Crystal, Space group, Method, Remark, Result
RaCaGdBiO6, "C2/c, #15", DFT (r2SCAN), -, ΔE_hull 64 meV/atom; cohesive energy Ec 5.23 eV per atom; density 7.76 g/cm3; ΔHf (incl. SOC) -2.491 eV per atom
Li2CoP4O12, "C2/c, #15", r2SCAN+U, -, ΔE_hull 27 meV/atom; density 2.68 g/cm3
Cs2UI4Br2, "P-1, #2", r2SCAN+U, -, ΔE_hull 10 meV/atom; density 4.75 g/cm3
TaFeOsAl, "F-43m, #216", DFT (r2SCAN), -, ΔE_hull 7 meV/atom; cohesive energy Ec 6.55 eV per atom; density 13.58 g/cm3; ΔHf (incl. SOC) -0.464 eV per atom
Li2PoO3, "Cmme, #67", r2SCAN+rVV10, -, ΔE_hull 20 meV/atom; cohesive energy Ec 4.03 eV per atom; density 5.12 g/cm3; ΔHf (incl. SOC) -1.560 eV per atom
C12H9CdN3O4, "P-1, #2", r2SCAN+rVV10, -, ΔE_hull 202 meV/atom; cohesive energy Ec 5.15 eV per atom; density 2.18 g/cm3
SrLaCu, "Pmma, #51", DFT (r2SCAN), -, ΔE_hull 76 meV/atom; cohesive energy Ec 3.24 eV per atom; density 4.50 g/cm3
K3Dy2TmO6, "C2/m, #12", DFT (r2SCAN), 4f levels left out, ΔE_hull 1 meV/atom; density 6.21 g/cm3
Ba2GaGeP, "P21/m, #11", r2SCAN+rVV10, -, ΔE_hull 49 meV/atom; cohesive energy Ec 3.89 eV per atom; density 4.65 g/cm3
C5H9N2O8Tb, "C2221, #20", r2SCAN+rVV10, 4f levels left out, ΔE_hull 127 meV/atom; density 2.48 g/cm3
RbTl2SmBr6, R3, r2SCAN+rVV10, 4f levels left out, ΔE_hull 71 meV/atom; density 4.84 g/cm3
C12H8CdN4O2, P21/c, r2SCAN+rVV10, -, ΔE_hull 232 meV/atom; cohesive energy Ec 5.20 eV per atom; density 2.02 g/cm3
Cu3ScS3, "R-3, #148", DFT (r2SCAN), -, ΔE_hull 10 meV/atom; cohesive energy Ec 4.45 eV per atom; density 4.85 g/cm3
C9H14O3, "P-1, #2", r2SCAN+rVV10, -, ΔE_hull 132 meV/atom; cohesive energy Ec 4.59 eV per atom; density 1.27 g/cm3
RbPdPaS3, "Cmcm, #63", r2SCAN+rVV10, -, ΔE_hull 0.0 meV/atom; cohesive energy Ec 5.15 eV per atom; density 5.93 g/cm3; ΔHf (incl. SOC) -1.589 eV per atom
Rb3UO4, Cmmm, r2SCAN+U, -, ΔE_hull 0.0 meV/atom; density 5.79 g/cm3